TaV2Ni6Zn3 (Cmmm)
functional: PBEsol
cell volume V (24 atoms): 284.8 Å³

Mg4Rh3Cu (R-3m)
functional: optB88-vdW
cell volume V (hexagonal axes, 24 atoms): 359.4 Å³
volume per atom: 14.97 Å³

Cs2BaTiS5 (P21)
functional: rev-vdW-DF2
cell volume V: 511.9 Å³
number of atoms in the cell: 18

RbNa2CuO2 (Pnnm)
functional: LDA+U
cell volume: 200.5 Å³
number of atoms in the cell: 12
volume per atom: 16.71 Å³

ordered Ta0.5Nb0.5Al3 (Amm2)
functional: PET-OMAD-S (machine-learned potential)
unit cell volume: 749.5 Å³
number of atoms in the cell: 48

BaMgHfTiO6 (F-43m)
functional: MACE-MPA-0+D3(BJ) (machine-learned potential)
conventional cell volume (40 atoms): 516.5 Å³
volume per atom: 12.91 Å³

HfGeSi2O8 (I-4m2)
functional: PBEsol
cell volume V (Z = 2): 242.5 Å³

W2Ru5Cu (Amm2)
functional: PET-OMAD-S (machine-learned potential)
unit cell volume (16 atoms): 218.2 Å³